Simulation summary

[r2SCAN+rVV10] TcTlH2Cl8 (C2/m, monoclinic): mean Bader basin volume (Tl) = 23.9 Å³, mean Bader basin volume (Tc) = 12.2 Å³, mean Bader basin volume (H) = 3.2 Å³, mean Bader basin volume (Cl) = 29.5 Å³
[Boltzmann equation in PET-MAD, on a structure that the potential relaxed and DFT didn't] Cu2ThP2 (P-3m1, trigonal), temperature: 300: share of the lattice thermal conductivity that is tunnelling between modes at 300 K by the Boltzmann equation in a learned potential = 2.00 %, share of the heat-carrying phonons' scattering that is by four-phonon collisions at 300 K by the Boltzmann equation in a learned potential = 21.0 %, free path beyond which half of the heat is carried at 300 K by the Boltzmann equation in a learned potential = 19.9 nm, lattice thermal conductivity along a at 300 K by the Boltzmann equation in a learned potential = 6.65 W/(m K), lattice thermal conductivity along b at 300 K by the Boltzmann equation in a learned potential = 6.65 W/(m K), lattice thermal conductivity along c at 300 K by the Boltzmann equation in a learned potential = 1.62 W/(m K)
[r²SCAN] CdSrB2O5 (C2/c, monoclinic): mean electron mass = 0.50 m_e
[r2SCAN+rVV10 with HSE06 band edges] CdTe(110)/HfGeO4(001), lattice match 2: valence offset (film less substrate) = 3.44 eV, conduction offset (film less substrate) = -1.51 eV
[r²SCAN] MnSeO4 (manganese(II) selenate) (Cmcm, orthorhombic), Se 3d, reference: 2H-NbSe2, in space group 194: binding energy from the valence band top = 58.72 eV, binding energy shift = 5.62 eV, initial state part of the shift = 4.18 eV, screening part of the shift = 1.44 eV
[r2SCAN + spin-orbit coupling] NH3BH3 (amminetrihydridoboron) (Pmn21, orthorhombic): r2SCAN gap with the coupling = 6.52 eV
[r²SCAN] Al2PdY6 (P42/mnm, tetragonal): electrons per atom (filled shells, Y 4d) = 2.0, band centre from the Fermi level (filled shells, Y 4d) = -1.50 eV, electrons per atom (filled shells, Pd 4d) = 9.3, band centre from the Fermi level (filled shells, Pd 4d) = -3.60 eV, electrons per atom (filled shells, Al 3p) = 2.5, band centre from the Fermi level (filled shells, Al 3p) = -1.75 eV
[HSE] TlBrCl4 (C2/c, monoclinic): calculated least direct gap = 2.68 eV, calculated band gap with spin-orbit coupling = 2.68 eV, calculated least direct gap with spin-orbit coupling = 2.68 eV
[r2SCAN+D3(BJ)-ATM+SOC] Au4Rb4Se2TeS (Imm2, orthorhombic): volume = 32.4 Å³/atom
[r2SCAN+U] FrFeS2O8 (P-3, trigonal): net moment = 0.00 μB/atom
[r²SCAN] BiMn2Y5 (I4/mcm, tetragonal): states at the Fermi level per eV per atom of its element (Y 4d) = 0.88, states at the Fermi level per eV per atom of its element (Mn 3d) = 0.38, states at the Fermi level per eV per atom of its element (Bi 6s) = 0.009, states at the Fermi level per eV per atom of its element (Bi 6p) = 0.15
[SevenNet-l3i5 (machine-learned potential)] HfWSi2 (Imm2, orthorhombic): volume = 16.4 Å³/atom
[Hartree-Fock] PbSn5S2Se2Te2 (Amm2, orthorhombic) (remark: doubtful: it includes the strain energy of another functional's geometry): energy of mixing from Pb3SSeTe and Sn3SSeTe in the I4mm structure = 5.481 meV/atom
[r²SCAN] Sn6Pd3Ni (P21/c, monoclinic): states at Fermi level with spin-orbit coupling = 0.38 per eV per atom
[r²SCAN] InNiC (Pm, monoclinic): volume = 14.8 Å³/atom
[HSE] NpCoCaO6 (P-31c, trigonal): calculated band gap = 2.54 eV
[AMSET without the carriers' screening of phonons (r2SCAN's bands fitted to HSE06's, with spin-orbit coupling)] Bi2SnCo3Zr3Li (P3m1, trigonal), temperature: 900, bands: hse06, carriers: holes, doping: 19: Seebeck coefficient with 10¹⁹ holes per cm³ at 900 K by AMSET = 537 μV/K, peak power factor with holes at 900 K by AMSET = 24.4 μW/(cm K²), peak power factor with holes at 900 K by AMSET along the best axis = 27.5 μW/(cm K²), ratio of the best axis's peak power factor with holes at 900 K by AMSET to the worst axis's at that doping = 1.3, peak figure of merit with holes at 900 K for an assumed lattice = 1.21
[r²SCAN] Mg3AmP3 (P63/mmc, hexagonal): plasma frequency = 1.71 eV, rms Fermi velocity = 2.31 ×10⁵ m/s, resistivity times mean free path = 45.2 ×10⁻¹⁶ Ω m², lowest plasma frequency = 0.07 eV, highest plasma frequency = 2.09 eV, resistivity times mean free path along best axis = 30.2 ×10⁻¹⁶ Ω m²
[r²SCAN] diamond cubic Si (Fd-3m), In on Si's site next to a vacancy of Si: transition level above valence band (+1/0) = 0.18 eV, transition level above valence band (0/-1) = 0.46 eV, transition level above valence band (-1/-2) = 0.89 eV
[r²SCAN] MoV3Zr2 (R-3m, rhombohedral): elastic constant (C11) = 192 GPa, elastic constant (C12) = 111 GPa, elastic constant (C13) = 113 GPa, elastic constant (C33) = 204 GPa, elastic constant (C44) = 27.8 GPa, elastic constant (C14) = 2.2 GPa
[r2SCAN+rVV10] CuAs2Se (P3m1, trigonal): shear modulus = 25.9 GPa, Young's modulus = 66.9 GPa, Poisson ratio = 0.29, density = 5.81 g/cm³, hydrostatic bulk modulus = 51.7 GPa, universal anisotropy index = 0.69
[HSE] amorphous Al2O3, Se on O's site, mean over sites (remark: this method failed its lab check; a learned potential made the glass): effective correlation energy U (charge +1) = -0.30 eV
[r2SCAN+rVV10] Ca2RhBi2 (C2/m): elastic constant (C44) = 17.9 GPa, elastic constant (C55) = 25.6 GPa, elastic constant (C66) = 24.3 GPa, elastic constant (C15) = 5.8 GPa, elastic constant (C25) = 5.0 GPa, elastic constant (C35) = 8.5 GPa
[r2SCAN+rVV10 with HSE06 band edges] SrH2(001)/WSe2(0001): valence offset (film less substrate) = 0.0312 eV, conduction offset (film less substrate) = 2.83 eV
[r²SCAN] Ho(SeO3)F (P21/c): elastic constant (C44) = 45.5 GPa, elastic constant (C55) = 34.9 GPa, elastic constant (C66) = 44.9 GPa, elastic constant (C15) = -7.8 GPa, elastic constant (C25) = -13.4 GPa, elastic constant (C35) = -12.6 GPa
[r²SCAN] Al6Cu6Sc (Immm, orthorhombic): electrons per atom (filled shells, Sc 3d) = 2.1, band centre from the Fermi level (filled shells, Sc 3d) = -1.90 eV, electrons per atom (filled shells, Cu 3d) = 9.7, band centre from the Fermi level (filled shells, Cu 3d) = -3.86 eV, electrons per atom (filled shells, Al 3p) = 2.5, band centre from the Fermi level (filled shells, Al 3p) = -3.92 eV
[r²SCAN] RuCoZr2 (P4/mmm, tetragonal): permittivity at 633 nm (ε1) = 8.0, permittivity at 633 nm (ε2) = 18
[r2SCAN+rVV10] P-3m1 Li2CeP2(10-11) on Pnnm In4Se3(100): work of separation = 0.829 J/m², shortest distance across = 2.50 Å, interface dipole = -1.32 eV
[r2SCAN+rVV10] GaNi2Pt (I-4m2, tetragonal): net moment = 0.23 μB/atom
[r2SCAN+rVV10] Mn2Se3S (Pm), at 600 K (remark: metallic, and in good metals electrons carry most of the heat; the lattice part leaves out scattering by electrons, so may be too high): lattice thermal conductivity = 7.3 W/(m K), isotopically pure lattice thermal conductivity = 7.4 W/(m K), lattice thermal conductivity in 100 nm grains = 5.5 W/(m K), lattice thermal diffusivity = 3.6 mm²/s, isochoric heat capacity = 2.01 MJ/(m³ K), heat capacity weighted anharmonic linewidth percent of frequency = 1.3
[r2SCAN+rVV10] C14H11FN2O3 (Cc, monoclinic): mean Bader basin volume (C) = 9.3 Å³, mean Bader basin volume (H) = 5.7 Å³, mean Bader basin volume (O) = 16.0 Å³, mean Bader basin volume (N) = 14.0 Å³, mean Bader basin volume (F) = 15.0 Å³
[r2SCAN+U] ThPb2O4 (I4/mmm, tetragonal): calculated least direct gap = 2.42 eV